According to r²SCAN+rVV10, P$_2$TeO$_7$ (P$\bar{1}$) (at T = 300 K) has a frequency below which heat is carried (50%) of 54 cm-1 and a frequency below which heat is carried (90%) of 246 cm-1.
According to GAM, HgAl$_2$Po$_4$ (I$\bar{4}$) ((001)-plane biaxial strain: +3%) has a volume of 40.9 Å³ per atom.
At the r²SCAN+U level, the random-alloy phase of GdV$_x$Ti$_{1-x}$O$_3$ (x = 0.875) (Pnma) shows a mean sizes of spin moments in atomic spheres (Gd) of 6.83 μB, a mean sizes of spin moments in atomic spheres (V) of 1.59 μB and a mean sizes of spin moments in atomic spheres (Ti) of 0.08 μB.
At the DFT (r2SCAN) level, PbHf(AsO4)2 (C2/m) shows a mean Bader basin volume (Pb) of 22.6 Å³, a mean Bader basin volume (Hf) of 9.9 Å³, a mean Bader basin volume (As) of 7.9 Å³ and a mean Bader basin volume (O) of 16.3 Å³.
According to DFT (r2SCAN), the (10$\bar{1}$2) YAuSn surface (P6$_3$mc) (half a plane of Au termination above Sn) has a mean surface energy of 1.11 J/m² and a mean tensile surface stress averaged over directions of 0.9 N/m.
At the r²SCAN+rVV10 level, CaZnTeS (R3m) shows a shear modulus of 5 GPa and a Young's modulus of 15 GPa.
According to DFT (r2SCAN), Pd$_6$Sn$_2$Ge (P$\bar{6}$2m) has a reflectance (450 nm) of 56 %, a reflectance (550 nm) of 61 %, a reflectance (633 nm) of 57 % and a reflectance (650 nm) of 56 %.
According to r²SCAN+U, Y2MnSbO7 (Imma) (remark: without LO-TO splitting) has a highest zone-center phonon of 769 cm⁻¹.